First-principles data

Ca(BF4)2 (I4/m)
functional: r2SCAN+rVV10
magnetic moment: 0.00 μB/atom

ZrSn₆F₁₆ (C2/c)
functional: r2SCAN+rVV10
magnetic moment: 0.00 μB/atom

LiPd7 (Fm-3m)
functional: r2SCAN
magnetic moment: 0.30 μB/atom

CaHSeI (P3m1)
functional: r2SCAN+rVV10
magnetic moment: 0.00 μB/atom